Compound  Space group  Method  Result
Sc6AsS4  Cmcm  r²SCAN  energy above the hull (EAH) 13 meV atom⁻¹; cohesive energy of the solid 5.37 eV atom⁻¹; density of states at the Fermi energy 0.63 per eV per atom; unrenormalised electronic heat capacity coefficient 16.2 mJ/(mol K²); ρ 3.85 g/cm3
SrAg2AuBr8  P2/m  r2SCAN+rVV10  energy above the hull (EAH) 91 meV atom⁻¹; cohesive energy of the solid 2.73 eV atom⁻¹; density of states at the Fermi energy 0.34 per eV per atom; unrenormalised electronic heat capacity coefficient 9.7 mJ/(mol K²); ρ 5.13 g/cm3; spin-orbit-corrected formation energy per atom -0.737 eV atom⁻¹
cubic MgTiNiIr  F-43m  r²SCAN  energy above the hull (EAH) 36 meV atom⁻¹; cohesive energy of the solid 5.12 eV atom⁻¹; density of states at the Fermi energy 0.63 per eV per atom; unrenormalised electronic heat capacity coefficient 5.92 mJ/(mol K²); ρ 9.52 g/cm3; spin-orbit-corrected formation energy per atom -0.565 eV atom⁻¹
Y6CoS4  Cmcm  r²SCAN  energy above the hull (EAH) 0.0 meV atom⁻¹; cohesive energy of the solid 5.43 eV atom⁻¹; density of states at the Fermi energy 0.42 per eV per atom; unrenormalised electronic heat capacity coefficient 10.8 mJ/(mol K²); ρ 4.81 g/cm3
Pd2Pt8Sb  C2/m  r²SCAN  energy above the hull (EAH) 57 meV atom⁻¹; cohesive energy of the solid 5.19 eV atom⁻¹; density of states at the Fermi energy 1.18 per eV per atom; unrenormalised electronic heat capacity coefficient 30.6 mJ/(mol K²); ρ 18.3 g/cm3; spin-orbit-corrected formation energy per atom -0.067 eV atom⁻¹
B32 LiCd  -  r²SCAN  energy above the hull (EAH) 0.0 meV atom⁻¹; cohesive energy of the solid 1.59 eV atom⁻¹; density of states at the Fermi energy 0.31 per eV per atom; unrenormalised electronic heat capacity coefficient 1.48 mJ/(mol K²); ρ 5.34 g/cm3
tetragonal SrCo2Ga2B  P4/mmm  r²SCAN  energy above the hull (EAH) 116 meV atom⁻¹; cohesive energy of the solid 4.13 eV atom⁻¹; density of states at the Fermi energy 0.33 per eV per atom; unrenormalised electronic heat capacity coefficient 4.62 mJ/(mol K²); ρ 6.49 g/cm3
monoclinic LaNiZn  C2/m  r²SCAN  energy above the hull (EAH) 0.0 meV atom⁻¹; cohesive energy of the solid 3.71 eV atom⁻¹; density of states at the Fermi energy 0.62 per eV per atom; unrenormalised electronic heat capacity coefficient 4.35 mJ/(mol K²); ρ 7.31 g/cm3
tetragonal Rh3Ga2Al  P4/mmm  r²SCAN  energy above the hull (EAH) 1 meV atom⁻¹; cohesive energy of the solid 5.14 eV atom⁻¹; density of states at the Fermi energy 0.28 per eV per atom; unrenormalised electronic heat capacity coefficient 3.90 mJ/(mol K²); ρ 9.81 g/cm3
hexagonal La3NiPt2Zn3  P-62m  r²SCAN  energy above the hull (EAH) 16 meV atom⁻¹; cohesive energy of the solid 4.35 eV atom⁻¹; density of states at the Fermi energy 0.71 per eV per atom; unrenormalised electronic heat capacity coefficient 15.12 mJ/(mol K²); ρ 9.24 g/cm3; spin-orbit-corrected formation energy per atom -0.754 eV atom⁻¹
orthorhombic NiCu5Ge2  Pbam  r²SCAN  energy above the hull (EAH) 57 meV atom⁻¹; cohesive energy of the solid 3.99 eV atom⁻¹; density of states at the Fermi energy 0.37 per eV per atom; unrenormalised electronic heat capacity coefficient 6.96 mJ/(mol K²); ρ 8.94 g/cm3
tetragonal Ca2Ni4SiP3  P4mm  r²SCAN  energy above the hull (EAH) 12 meV atom⁻¹; cohesive energy of the solid 4.63 eV atom⁻¹; density of states at the Fermi energy 0.51 per eV per atom; unrenormalised electronic heat capacity coefficient 12.1 mJ/(mol K²); ρ 5.06 g/cm3